| Formula | Space group | Method | Result |
|---|---|---|---|
| LiAlO2 | I-42d | PBE0 | conventional cell volume (Z = 4) 161.1 Å³ |
| ZnRb<sub>4</sub>As<sub>2</sub> | R-3m, no. 166 | LDA | unit cell volume (hexagonal axes) 784.7 Å³; number of formula units Z 3 |
| β-Sn<sub>3</sub>N<sub>4</sub> | - | WC | conventional cell volume (14 atoms) 237.5 Å³ |
| RbOH | Cmc2<sub>1</sub>, no. 36 | r2SCAN+rVV10 | cell volume V (Z = 4) 182.5 Å³ |
| KGdO<sub>2</sub> | R-3m, no. 166 | HSE06 | volume of the unit cell (hexagonal axes, Z = 3) 234.9 Å³ |
| AlInAuCuTe<sub>4</sub> | I-4, no. 82 | r2SCAN | volume of the conventional unit cell (Z = 2) 481.6 Å³ |
| C<sub>14</sub>H<sub>8</sub>N<sub>2</sub> | P2<sub>1</sub>/c, no. 14 | r2SCAN+rVV10 | unit cell volume 446.4 Å³; number of formula units Z 2 |
| Al<sub>2</sub>InC | R-3m, no. 166 | r2SCAN | unit cell volume (hexagonal axes) 192.0 Å³; number of formula units Z 3; volume per atom 16.00 Å³ |
| Pd<sub>2</sub>La<sub>2</sub>SiAs | P-6m2, no. 187 | r2SCAN | volume of the unit cell (6 atoms) 135.4 Å³ |
| chalcopyrite CdSiAs<sub>2</sub> | - | PBE+D3 | volume of the conventional unit cell 384.8 Å³; number of formula units Z 4; volume per atom 24.05 Å³ |
| LiBeAs | P63/mmc | r2SCAN | volume of the unit cell (Z = 2) 93.20 Å³ |
| hexagonal CsScI3 | P63/mmc | r2SCAN+rVV10 | unit cell volume 393.4 Å³; number of formula units Z 2 |
| KAgV2O6 | C2/c | r2SCAN+rVV10 | unit cell volume (Z = 4) 586.0 Å³ |
| Rb4YAc3S8 | R-3m | r2SCAN+rVV10 | unit cell volume (hexagonal axes, Z = 3) 1495 Å³ |
| LiKS | P6<sub>3</sub>/mmc, no. 194 | r2SCAN+rVV10 | unit cell volume 134.1 Å³; number of formula units Z 2; volume per atom 22.35 Å³ |
| AuUCsSe<sub>3</sub> | Cmcm, no. 63 | PBEsol | unit cell volume (24 atoms) 688.2 Å³ |
| AgCrS2 | R3m | PET-OMat-S (machine-learned potential) | cell volume (hexagonal axes, Z = 3) 222.2 Å³ |
| VAlMg<sub>2</sub>O<sub>6</sub> | R3, no. 146 | PBEsol | unit-cell volume (hexagonal axes) 288.4 Å³; number of atoms in the cell 30 |
| ZnPtLaGe<sub>2</sub> | I-4m2, no. 119 | r2SCAN | conventional cell volume 193.0 Å³; number of atoms in the cell 10 |
| wurtzite GaAs | - | PET-MAD-S 1.6 (machine-learned potential) | unit cell volume (4 atoms) 91.35 Å³; volume per atom 22.84 Å³ |
| Mo<sub>3</sub>NbS<sub>4</sub>Se<sub>2</sub>Te<sub>2</sub> | P3m1, no. 156 | r2SCAN+D3(BJ) | unit cell volume (12 atoms) 246.4 Å³ |
| Ga<sub>2</sub>CdO<sub>4</sub> spinel | - | r2SCAN | unit cell volume 641.2 Å³; number of atoms in the cell 56 |
| VMoC<sub>2</sub> | P-3m1, no. 164 | LDA | cell volume 38.09 Å³; number of atoms in the cell 4 |
| Sn5Si | Pma2 | r2SCAN | unit cell volume 2379 Å³; number of atoms in the cell 72 |